r²SCAN+rVV10 and HSE06 run on orthorhombic C6H8MnN8O4 (space group Pnnm) finished: frequency of the strongest IR mode = 1627 cm-1, maximum IR mode intensity = 2464 km/mol, sum of IR intensities = 8060 km/mol, highest polar LO phonon frequency = 3459 cm-1
r²SCAN+U and HSE06 run on rhombohedral Ti3V2W(PO4)6 (space group R3) finished: frequency of the strongest IR mode = 942 cm-1, maximum IR mode intensity = 8932 km/mol, sum of IR intensities = 40258 km/mol, highest polar LO phonon frequency = 1224 cm-1
DFT (r2SCAN) run on HfZrO4 (space group P-4m2) finished: frequency of the strongest IR mode = 452 cm-1, maximum IR mode intensity = 3483 km/mol, sum of IR intensities = 6942 km/mol, highest polar LO phonon frequency = 735 cm-1
DFT (r2SCAN) run on Ba2CrO5 (space group C2/m) finished: frequency of the strongest IR mode = 876 cm-1, maximum IR mode intensity = 808 km/mol, sum of IR intensities = 4573 km/mol, highest polar LO phonon frequency = 976 cm-1
PBEsol+U run on trigonal BaSrFe4O8 (space group P-31m) finished: frequency of the strongest IR mode = 596 cm-1, maximum IR mode intensity = 3520 km/mol, sum of IR intensities = 8235 km/mol, highest polar LO phonon frequency = 817 cm-1
r²SCAN+rVV10 and r²SCAN run on rhombohedral Zn3InAlSe6 (space group R3) finished: frequency of the strongest IR mode = 363 cm-1, maximum IR mode intensity = 593 km/mol, sum of IR intensities = 2284 km/mol, highest polar LO phonon frequency = 377 cm-1
PBEsol+U run on monoclinic LuMoO4 (space group C2/c) finished: frequency of the strongest IR mode = 653 cm-1, maximum IR mode intensity = 1476 km/mol, sum of IR intensities = 6787 km/mol, highest polar LO phonon frequency = 818 cm-1
r²SCAN+U and HSE06 run on orthorhombic MnSbO4 (space group Cmmm) finished: frequency of the strongest IR mode = 508 cm-1, maximum IR mode intensity = 2089 km/mol, sum of IR intensities = 4640 km/mol, highest polar LO phonon frequency = 804 cm-1
DFT (r2SCAN) run on CuPt-ordered Ga2AsP finished: frequency of the strongest IR mode = 342 cm-1, maximum IR mode intensity = 493 km/mol, sum of IR intensities = 1037 km/mol, highest polar LO phonon frequency = 378 cm-1
r²SCAN+rVV10 and r²SCAN run on orthorhombic tetraindium triselenide (In4Se3) (space group Pnnm) finished: frequency of the strongest IR mode = 103 cm-1, maximum IR mode intensity = 279 km/mol, sum of IR intensities = 1852 km/mol, highest polar LO phonon frequency = 223 cm-1
DFT (r2SCAN) run on marcasite-type FeSe2 (space group Pnnm) finished: frequency of the strongest IR mode = 314 cm-1, maximum IR mode intensity = 411 km/mol, sum of IR intensities = 1223 km/mol, highest polar LO phonon frequency = 353 cm-1
DFT (r2SCAN) run on PrB3O6 (space group C2/c) finished: frequency of the strongest IR mode = 1415 cm-1, maximum IR mode intensity = 2474 km/mol, sum of IR intensities = 10104 km/mol, highest polar LO phonon frequency = 1566 cm-1
r²SCAN+U and HSE06 run on Sr3Fe3TaSi2O14 (space group P321) finished: frequency of the strongest IR mode = 546 cm-1, maximum IR mode intensity = 2989 km/mol, sum of IR intensities = 19297 km/mol, highest polar LO phonon frequency = 1016 cm-1
r²SCAN+U and HSE06 run on orthorhombic RbV(HPO3)2 (space group Cmc21) finished: frequency of the strongest IR mode = 1056 cm-1, maximum IR mode intensity = 1615 km/mol, sum of IR intensities = 8351 km/mol, highest polar LO phonon frequency = 2556 cm-1
DFT (r2SCAN) run on orthorhombic LaSb3O9 (space group Cmcm) finished: frequency of the strongest IR mode = 629 cm-1, maximum IR mode intensity = 1599 km/mol, sum of IR intensities = 10442 km/mol, highest polar LO phonon frequency = 859 cm-1
r²SCAN and HSE06 run on triclinic CuZn2WO6 (space group P1) finished: frequency of the strongest IR mode = 510 cm-1, maximum IR mode intensity = 1000 km/mol, sum of IR intensities = 10078 km/mol, highest polar LO phonon frequency = 867 cm-1